Simulation summary

At the GFN1-xTB (tight binding) level, NbPt4S6Se4 in P3m1 shows a D(E) averaged from about 0.4 eV below to about 0.4 eV above EF of 0.442 states/eV per atom.
According to PBEsol, Pt incorporated on the Co sublattice (PtCo) in RuCoCu2 in P4/mmm (substitution level 1/9) has a D(E) averaged from about 0.4 eV below to about 0.4 eV above EF of 1.162 states/eV per atom, a spin polarisation in the vicinity of the Fermi level of -31.81 %, a net μ_spin per cell of 15.67 μB and a maximum local spin moment of 1.748 μB.
At the PBEsol level, a neutral Rh-on-Nb antisite in NbRh2Zn in I4/mmm (32-atom cell) shows a D(E) averaged from about 0.4 eV below to about 0.4 eV above EF of 0.454 states/eV per atom.
According to r2SCAN+D3(BJ), NbMoSe4 in Cm has a D(E) averaged from about 0.4 eV below to about 0.4 eV above EF of 0.391 states/eV per atom.
According to HSE06+D3(BJ), HfTi2Te6 in P-31c has a D(E) averaged from about 0.4 eV below to about 0.4 eV above EF of 0.276 states/eV per atom.
According to r²SCAN, Cr incorporated on the vanadium sublattice (Cr_V) in V3Cu in Pm-3n (substitution level 1/24) (remark: doubtful) has a D(E) averaged from about 0.4 eV below to about 0.4 eV above EF of 1.029 states/eV per atom, a spin polarisation in the vicinity of the Fermi level of -2.78 %, a net μ_spin per cell of 0.351 μB and a maximum local spin moment of 2.305 μB.
According to r²SCAN, Zn substituting for Ge in Hf2Ge in I4/mcm (1 in 8) has a D(E) averaged from about 0.4 eV below to about 0.4 eV above EF of 0.525 states/eV per atom.
At the rVV10 level, Pt3NiSe8 in R-3m shows a D(E) averaged from about 0.4 eV below to about 0.4 eV above EF of 0.291 states/eV per atom.
According to PBEsol, InZrN2 in P4/mmm has a D(E) averaged from about 0.4 eV below to about 0.4 eV above EF of 0.284 states/eV per atom.
According to PBEsol, parkerite-type Pd3Bi2Se2 (uniaxial strain ε = -1.5% along [001]) has a D(E) averaged from about 0.4 eV below to about 0.4 eV above EF of 0.339 states/eV per atom, a strain energy per atom of 0.743 meV per atom and a uniaxial stress (tension positive) of -0.708 GPa.
At the LDA level, P incorporated on the S sublattice (PS) in TiSn3S4Te4 in C2/m (substitution level 1/12) shows a D(E) averaged from about 0.4 eV below to about 0.4 eV above EF of 0.417 states/eV per atom.
According to LDA, ordered Hf0.25Zr0.75S0.25Te1.75 in P3m1 (pressurized to 3 GPa) has a D(E) averaged from about 0.4 eV below to about 0.4 eV above EF of 0.342 states/eV per atom.
According to LDA, Bi substituting for Se in Nb2Pt3S8Se2 in P-3m1 (1 in 6) has a D(E) averaged from about 0.4 eV below to about 0.4 eV above EF of 0.358 states/eV per atom.
According to mBEEF, TiTaGe in P4/nmm has a D(E) averaged from about 0.4 eV below to about 0.4 eV above EF of 0.559 states/eV per atom.
According to AM05, a neutral missing Cu atom (VCu) in ordered Sr0.5Ca0.5CuP in P-3m1 (24-atom supercell) has a D(E) averaged from about 0.4 eV below to about 0.4 eV above EF of 0.175 states/eV per atom.
At the PBEsol level, Ca incorporated on the Sr sublattice (CaSr) in Sr2PdCuAs2 in P-6m2 (substitution level 1/8) (remark: doubtful) shows a D(E) averaged from about 0.4 eV below to about 0.4 eV above EF of 0.268 states/eV per atom.